{"formula": "tetragonal BaSnAs2", "sg": "I-42d", "xc": "r²SCAN+rVV10", "unit cell volume [Å³]": 497.4, "number of formula units Z": 4}
{"formula": "orthorhombic Mn4GaAl", "sg": "Cmmm", "xc": "DFT-r2SCAN", "unit cell volume [Å³]": 136.0, "number of formula units Z": 2}
{"formula": "MgAgZn", "sg": "I4mm", "xc": "SCAN+rVV10", "cell volume (Z = 2) [Å³]": 97.22, "volume per atom [Å³]": 16.20}
{"formula": "monoclinic Sr4PtI4", "sg": "C2/m", "xc": "r²SCAN+rVV10", "cell volume V (Z = 2) [Å³]": 697.5}
{"formula": "Ta7NbN6", "sg": "C2/m", "xc": "DFT-PBEsol", "unit cell volume [Å³]": 324.7, "number of atoms in the cell": 28}
{"formula": "rhombohedral In4Cd3", "sg": "R-3m", "xc": "DFT (LDA)", "remark": "doubtful: it relaxed to a cell whose proportions differ from the given one's by over 8%", "unit cell volume (hexagonal axes) [Å³]": 485.8, "number of atoms in the cell": 21, "volume per atom [Å³]": 23.13}
{"formula": "orthorhombic Ra2ZnBi2", "sg": "Ibam", "xc": "PET-MAD-S 1.6 (machine-learned potential)", "cell volume V (20 atoms) [Å³]": 808.7}
{"formula": "orthorhombic Zr11Co4Zn9", "sg": "Cmmm", "xc": "DFT-r2SCAN", "unit cell volume [Å³]": 833.3, "number of atoms in the cell": 48}
{"formula": "monoclinic Ti2CN", "sg": "C2/m", "xc": "SevenNet-l3i5 (machine-learned potential)", "unit-cell volume [Å³]": 158.6, "number of atoms in the cell": 16}
{"formula": "hexagonal Ti2SbP", "sg": "P6_3/mmc", "xc": "PET-OMAD-S (machine-learned potential)", "unit cell volume (8 atoms) [Å³]": 139.7}
{"formula": "cubic indium nitride", "xc": "LAK", "unit-cell volume [Å³]": 129.5, "number of formula units Z": 4}
{"formula": "AgCuSF6", "sg": "P-1", "xc": "r²SCAN+rVV10", "unit cell volume [Å³]": 947.5, "number of atoms in the cell": 72}